Mg2SnSe3 in Immm by PBEsol => volume of the conventional unit cell 271.5 Å³, number of formula units Z 2
NiPdIn2 in Pmm2 by GAM => volume of the conventional unit cell (Z = 3) 207.5 Å³
MgSnAs2O8 in C2/m by r2SCAN-L => volume of the conventional unit cell (24 atoms) 295.1 Å³, volume per atom 12.30 Å³
Al2CaPt in R3m by r²SCAN => volume of the conventional unit cell (hexagonal axes, 12 atoms) 257.3 Å³
AlAu4Ga3Zr4 in P-43m by LDA+SOC => volume of the conventional unit cell 235.4 Å³, number of formula units Z 1
Hf2N2Se in P-3m1 by r²SCAN => volume of the conventional unit cell 74.30 Å³, number of atoms in the cell 5, volume per atom 14.86 Å³
Cu6S5Se in P3m1 by MACE-MPA-0 (machine-learned potential) => volume of the conventional unit cell 222.4 Å³, number of formula units Z 1
CaSnZn in P63mc by LDA => volume of the conventional unit cell 131.1 Å³, number of formula units Z 2
GaInO6Y2 in P-6m2 by PBE => volume of the conventional unit cell (10 atoms) 136.5 Å³
Pt7W in I4/mmm by PBEsol => volume of the conventional unit cell (Z = 2) 241.0 Å³, volume per atom 15.06 Å³
bismuth(III) bromide (BiBr3) in P63/m by BLYP (remark: doubtful: it relaxed to a cell whose proportions differ from the given one's by over 8%) => volume of the conventional unit cell 407.0 Å³, number of formula units Z 2, volume per atom 50.88 Å³
cubic double perovskite Sr2MnMoO6 in Fm-3m by SevenNet-l3i5 (machine-learned potential) => volume of the conventional unit cell (Z = 4) 537.1 Å³, volume per atom 13.43 Å³
Al4AsPSb2 in R3m by SOGGA11 => volume of the conventional unit cell (hexagonal axes) 606.8 Å³, number of atoms in the cell 24
SrCdAsI in R-3m by r2SCAN+rVV10 => volume of the conventional unit cell (hexagonal axes) 773.0 Å³, number of atoms in the cell 24, volume per atom 32.21 Å³
Pb2Ge2STe3 in R3m by HSE06 => volume of the conventional unit cell (hexagonal axes, 24 atoms) 703.6 Å³, volume per atom 29.31 Å³
Sc4AuCu3 in P4/mmm by HSEsol => volume of the conventional unit cell (Z = 1) 139.2 Å³